compound  space group  case  theory  remark  result  expt.
Na2Tb3Mg2Zr2B8  P-3m1  -  r²SCAN  -  calculated density 5.14 g cm⁻³; energy relative to the most stable decomposition products 42 meV per atom; DOS at EF 0.30 per eV per atom  -
SiTeS  P21/c  -  r²SCAN  -  calculated density 3.32 g cm⁻³; energy relative to the most stable decomposition products 24 meV per atom; energy of cohesion 3.71 eV per atom  -
Na5AgO4F2  C2/m  no spin  r²SCAN  -  calculated density 3.57 g cm⁻³; energy of cohesion 3.23 eV per atom; DOS at EF 1.705 per eV per atom  -
δ3-MoN  -  -  r²SCAN  -  calculated density 9.09 g cm⁻³; energy of cohesion 5.72 eV per atom; DOS at EF 0.337 per eV per atom  MoN (phase not stated): density 9.18 g/cm³
CuZn2GaS4  I-42m  -  r²SCAN  -  calculated density 4.27 g cm⁻³; energy relative to the most stable decomposition products 3 meV per atom; energy of cohesion 3.52 eV per atom  -
amorphous Bi2O3-doped TiO2 (11.7 mol% Bi2O3)  -  -  r²SCAN+rVV10  a learned potential made the glass  mass density (ρ) 5.309 g cm⁻³; Young's modulus 103 GPa; cation coordination number (mean) 5.77; mean bond distance 2.047 Å; energy of formation -2.95 eV per atom  -
Sr2MgPd4In3  P-4m2  -  r²SCAN  -  calculated density 6.92 g cm⁻³  -
Ca3BiO  Pm-3m  -  r²SCAN+rVV10  -  calculated density 5.11 g cm⁻³; energy relative to the most stable decomposition products 143 meV per atom; energy of cohesion 4.15 eV per atom; DOS at EF 0.54 per eV per atom  -
Ba4Hf3Te10  I4/mmm  -  r²SCAN  -  calculated density 6.277 g cm⁻³; average distance from each atom to its closest neighbor 3.000 Å; cell length a 5.605 Å; c lattice constant 39.76 Å; average distance from the Te site to its first coordination shell 2.831 Å  -
BeO  Pm-3n  -  r²SCAN  -  calculated density 2.49 g cm⁻³; energy of cohesion 6.18 eV per atom  BeO (P63mc): density 3000 kg/m³ (300 K), cohesive energy 1183.1 kJ/mol (298 K, enthalpy of atomisation at 298.15 K)
Au6ZnGa  P-6m2  -  r²SCAN  -  calculated density 16.18 g cm⁻³; average distance from each atom to its closest neighbor 2.838 Å; cell length a 5.736 Å; c lattice constant 4.742 Å; ⟨dNN⟩ (Au site, 12-fold coordination) 2.882 Å  -
Cs3CeF6  Fm-3m  -  r²SCAN+U  -  calculated density 4.11 g cm⁻³  -
Cr2Ru2Fe2InGa  P-4m2  1 + 1 superlattice  PBEsol  -  calculated density 9.674 g cm⁻³; average distance from each atom to its closest neighbor 2.536 Å; cell length a 4.160 Å; c lattice constant 5.975 Å; average distance between Ga and its 8 nearest neighbours 2.512 Å; average distance between In and its 8 nearest neighbours 2.611 Å  -
YSn  Cmcm  -  r²SCAN  -  calculated density 6.259 g cm⁻³; average distance from each atom to its closest neighbor 3.063 Å; cell length a 4.497 Å; unit-cell edge length b 11.42 Å; c lattice constant 4.289 Å; average distance between Sn and its 9 nearest neighbours 3.178 Å  -
PdNiSi  P4/nmm  -  r²SCAN  -  calculated density 8.510 g cm⁻³; average distance from each atom to its closest neighbor 2.319 Å; cell length a 3.533 Å; c lattice constant 6.042 Å; ⟨dNN⟩ (Si site, 9-fold coordination) 2.441 Å  -
amorphous Co55B22Hf18Sc5  -  -  r²SCAN  a learned potential made the glass  mass density (ρ) 9.71 g cm⁻³  -
AuNbSe4  C2/m  -  r²SCAN+rVV10  -  calculated density 7.10 g cm⁻³; energy relative to the most stable decomposition products 81 meV per atom; energy of cohesion 4.05 eV per atom; DOS at EF 0.39 per eV per atom  -
a-ZnO-MgO-WO3-Ga2O3 (29 mol% MgO, 8.3 mol% WO3 and 3.6 mol% Ga2O3, balance ZnO)  -  -  r²SCAN+rVV10  a learned potential made the glass  mass density (ρ) 5.273 g cm⁻³; Young's modulus 101.661 GPa; cation coordination number (mean) 4.442; mean bond distance 1.975 Å; energy of formation -2.039 eV per atom  -
CaV2O6  P312  -  r²SCAN+U  -  calculated density 2.61 g cm⁻³  -
Zr6MnTe2  P-62m  -  r²SCAN  -  calculated density 7.32 g cm⁻³; energy relative to the most stable decomposition products -10 meV per atom; energy of cohesion 5.20 eV per atom; DOS at EF 0.59 per eV per atom  -
amorphous Zr73Si15Cu12  -  -  r²SCAN  a learned potential made the glass  mass density (ρ) 6.382 g cm⁻³; average coordination number Z 12.123; mean bond distance 3.071 Å; energy of formation -0.237 eV per atom  -
Ti3WN6  Pm  -  r²SCAN  -  calculated density 6.67 g cm⁻³; energy of cohesion 6.24 eV per atom; DOS at EF 0.08 per eV per atom  -
Cu3VO4  I-42m  -  r²SCAN  -  calculated density 5.53 g cm⁻³  -
amorphous La2O3/Al2O3-doped SiO2 (17.6 mol% La2O3 and 3.6 mol% Al2O3)  -  -  a learned potential  -  mass density (ρ) 3.521 g cm⁻³; number density (ρN) 67.013 atoms/nm³; mean coordination number (CN) of cations 4.856  -